formula & symmetry & system & method & remark & result \\
\hline
GaAl2SbP2 & Cm & - & PET-MAD-S 1.6 (machine-learned potential) & - & elastic-constant Debye temperature TD 378.7 K \\
LaNiRhAs2 & P4/nmm & - & r2SCAN & - & g(EF) 0.27 per eV per atom \\
Sc2AsSe & P6_3/mmc & - & r2SCAN & - & K0 89 GPa \\
K2LaPuO4 & P2/m & - & r²SCAN+U & - & hull distance 2 meV/atom; crystal density 6.05 g cm⁻³ \\
Cu3AuS2 & P1 & - & r2SCAN & - & cell volume per atom 17.5 A^3/atom \\
Pd4Au3Al & I4/mmm & using the Pd4Zn3Al cell parameters & PBEsol & - & electronic density of states near the Fermi level (within about 0.2 eV) 0.243 states/eV per atom \\
Mg6Ni3Fe2O12 & C2/m & - & r²SCAN+U & - & crystal density 4.72 g cm⁻³; formation energy ΔEcp relative to the most competing phases 19 meV/atom \\
Tl2BaThS4 & P2/m & - & r²SCAN+rVV10 & - & hull distance 70 meV/atom; atomisation energy per atom 4.80 eV atom⁻¹; crystal density 6.26 g cm⁻³; heat of formation with spin-orbit effects included -1.565 eV atom⁻¹ \\
GaSbSe & Pnma & carriers: holes & PBEsol, with HSE06's band energies & not converged & weighted hole mobility μ(m*_DOS/me)^(3/2) 140 cm2/V·s; momentum scattering time of holes 69 fs \\
Ba4InNbO8 & Cmmm & - & r2SCAN & - & average on-site IFC (Ba) 102 N/m; average on-site IFC (In) 273 N/m; average on-site IFC (Nb) 446 N/m; average on-site IFC (O) 141 N/m \\
Sn7Ge3PbSi & P3m1 & - & LAK & doubtful: it includes the strain energy of another functional's geometry & E_mix (ref. Sn7Ge3Si2 and Sn7Ge3Pb2, both P3m1) 7.670 meV/atom \\
GaCrCl2F & P4/mmm & - & r²SCAN+U & - & net spin moment 0.00 μB/atom \\
NaSr2PuTe4 & P2/m & - & r²SCAN+rVV10 shifted to the HSE06 gap & - & calculated absorption onset relative to the band gap 0.19 eV; threshold energy for direct absorption of 10 per micrometer 3.09 eV; α at 589 nm (direct transitions only) 2.5 per μm; limiting efficiency of a 0.5-micrometre-thick solar cell based on the direct absorption spectrum 23.4 % \\
Zr3NiIr2In2Al & Amm2 & - & r2SCAN & - & K0 151 GPa \\
Pt5Al3 & Pbam & - & r2SCAN & - & mean vibrational wavenumber of the Pt sublattice 109 1/cm; mean vibrational wavenumber of the Al sublattice 268 1/cm \\
Sc3NiZn2 & P-3m1 & - & r2SCAN & - & cell volume per atom 17.5 A^3/atom \\
GeSn6C & P3m1 & -1.2% biaxial strain in the (0001) plane & GFN1-xTB (tight binding) & - & cell volume per atom 26.2 A^3/atom \\
Ca2ZnGa & Fm-3m & - & HSE06 & - & cell volume per atom 25.0 A^3/atom \\
PuP2O6F2 & C2/m & - & r²SCAN+rVV10 & - & ΔEf -2.88 eV atom⁻¹ \\
MgZrN2 & R-3m & - & r2SCAN & - & G 134 GPa; E-modulus 325 GPa \\
Cs2KFe(CN)6 & P21/c & - & r2SCAN & - & average Bader volume of Cs 40.0 Å³; average Bader volume of K 21.0 Å³; average Bader volume of Fe 7.8 Å³; average Bader volume of C 11.2 Å³; average Bader volume of N 24.5 Å³ \\
Zr5NbRu4 & P4/mmm & - & r2SCAN & - & bare Drude plasma energy 4.37 eV; minimum unscreened plasma energy over polarizations 3.32 eV; lowest plasmon energy 11.44 eV; solar-weighted absorptance of an optically thick sample 41 %; fraction of daylight transmitted by a 10-nm-thick film 21 %; bandwidth of hyperbolic dispersion 0.00 eV \\
Sr3O(CO4) & I4/mcm & - & r2SCAN & - & calculated direct band gap deformation potential ∂Eg,dir/∂ln V 0.19 eV; K 106 GPa \\
monoclinic Ba2Bi2O5(100)/trigonal Sm2O2S(01-11) & - & - & r²SCAN+rVV10 with HSE06 band edges & 4f levels left out & valence band lineup (Ba2Bi2O5 measured from Sm2O2S) -0.209 eV; conduction band lineup (Ba2Bi2O5 measured from Sm2O2S) -1.41 eV \\
pentlandite-type Co8RuS8 & - & - & r2SCAN & without LO-TO splitting & highest Γ-point phonon frequency 470 1/cm \\
FeCo & Fd-3m & (110) surface & r2SCAN & - & specific surface energy 2.55 J m⁻² \\
Cd3Hg3S4Se2 & P1 & 1 + 1 superlattice & r2SCAN & doubtful: two programs disagree under PBEsol & cell volume per atom 26.9 A^3/atom \\
Ta2Pd3Ru3Si4 & I4/mmm & - & r2SCAN & - & electronic density of states near the Fermi level (within about 0.4 eV) 0.617 states/eV per atom; highest zone-center phonon frequency of the computed cell 332.4 1/cm; E_mix (ref. TaRu3Si2 and TaPd3Si2, both P4/mmm) 50.31 meV/atom \\
Tc3Zr–a-Al2O3 interface & - & - & r²SCAN with HSE06 band edges & a learned potential made the glass; doubtful & φBp 4.343 eV \\
Hf2WAu & P4/mmm & - & r2SCAN & - & ε1 at 633 nm 3.1; imaginary part of the relative permittivity at 633 nm 15 \\
Ca3O2(SO4) & Cmc2_1 & - & r2SCAN & - & hull distance 124 meV/atom; atomisation energy per atom 5.22 eV atom⁻¹; crystal density 2.83 g cm⁻³ \\
tetragonal ZnSnSb2(110)/tetragonal InGaSb2(112) [zincblende (110)], fit 2 & - & - & r²SCAN+rVV10 with HSE06 band edges & not checked against measurements & valence band lineup (ZnSnSb2 measured from InGaSb2) -0.03 eV; conduction band lineup (ZnSnSb2 measured from InGaSb2) 0.22 eV \\